Simulation summary

Ca6PbSiO2 (Fm-3m) was studied in DFT-r2SCAN, where its magnetic moment equals 0.00 μB/formula unit.
RhCo2 (P-3m1) was studied in r²SCAN+rVV10, where its magnetic moment equals 4.39 μB/formula unit.
Within DFT-r2SCAN, ZrMnPt2 (I-4m2, #119) is found to have a magnetic moment of 3.83 μB/formula unit.
WRhNi6 (I4/mmm, #139) was studied in r²SCAN+SOC, where its magnetic moment equals 2.04 μB/formula unit.
Ni12Al11Si (P4/mmm) was studied in DFT-r2SCAN, where its magnetic moment equals 0.00 μB/formula unit.
Within r²SCAN+rVV10, TlSbF6 (R-3, #148) is found to have a magnetic moment of 0.00 μB/formula unit.
Li4VH4 (I4/m, #87) was studied in DFT-r2SCAN (remark: not the ground state), where its magnetic moment equals 3.00 μB/formula unit.
DyMnO3 (Pnma) was studied in DFT-r2SCAN (remark: 4f moments left out), where its magnetic moment equals 0.00 μB/formula unit.
KBaAlF6 (P3m1, #156) was studied in DFT-r2SCAN, where its magnetic moment equals 0.00 μB/formula unit.
Sr4Ni6TeO16 (Fmm2, #42) was studied in DFT-r2SCAN, where its magnetic moment equals 0.00 μB/formula unit.
Within r²SCAN+U, Li2CuVO4 (Imma) is found to have a magnetic moment of 1.00 μB/formula unit.
Within HSE06+D3, AgZnInTe3 (Cm, #8) is found to have a magnetic moment of 0.00 μB/formula unit.
Within DFT-r2SCAN, LiO2 (Cccm, #66) is found to have a magnetic moment of 0.00 μB/formula unit.
Within r²SCAN+rVV10, Cs3Ce2BiTe6 (C2/m, #12) is found to have a magnetic moment of 0.00 μB/formula unit.
SrTi2H6 (P-1, #2) was studied in DFT-r2SCAN, where its magnetic moment equals 0.00 μB/formula unit.
MoMn (Cmmm, #65) was studied in DFT-PBEsol (remark: another spin order may be lower), where its magnetic moment equals 1.31 μB/formula unit.
NbVRh2Pt2Zn2 (C222, #21) was studied in AM05, where its magnetic moment equals 0.43 μB/formula unit.
Within rVV10, VPt3S8 (C2/m, #12) (remark: another spin order may be lower) is found to have a magnetic moment of 1.11 μB/formula unit.
LiUIr2 (Fm-3m, #225) was studied in DFT-PBE, where its magnetic moment equals 1.1 μB/formula unit.
LiFePt6 (Fm-3m) was studied in DFT-r2SCAN, where its magnetic moment equals 4.35 μB/formula unit.
K2PdAs2 (Cmcm) was studied in DFT-r2SCAN, where its magnetic moment equals 0.57 μB/formula unit.
YNb2O6 (C2/m, #12) was studied in r²SCAN+rVV10, where its magnetic moment equals 0.00 μB/formula unit.
Within DFT-r2SCAN, Nd2Zn3P4 (P6_3/mmc, #194) (remark: 4f moments left out) is found to have a magnetic moment of 0.00 μB/formula unit.
Within r²SCAN+U, Mn6OF11 (Cm) is found to have a magnetic moment of 9.0 μB/formula unit.
Within RPBE, MnFeNiAl (F-43m, #216) is found to have a magnetic moment of 4.0 μB/formula unit.
Ho2W2C3 (C2/m) was studied in DFT-r2SCAN (remark: 4f moments left out), where its magnetic moment equals 0.00 μB/formula unit.
Ge7Si9 (P1, #1) was studied in DFT-HSE06, where its magnetic moment equals 0.00 μB/formula unit.
Within r²SCAN+rVV10, Ge2Te (P63/mmc) is found to have a magnetic moment of 0.00 μB/formula unit.
Within DFT-PBEsol, LiAu3 (Pm-3m, #221) is found to have a magnetic moment of 0.00 μB/formula unit.
Within DFT-r2SCAN, Ba2CrO3F (P4/nmm, #129) (remark: other calculations of this phase find no net moment) is found to have a magnetic moment of 3.00 μB/formula unit.
Within DFT-r2SCAN, KBeSb (P6_3/mmc, #194) is found to have a magnetic moment of 0.00 μB/formula unit.
Within r²SCAN+rVV10, Nd(OH)3·2H2O (Pnma, #62) (remark: 4f moments left out) is found to have a magnetic moment of 0.00 μB/formula unit.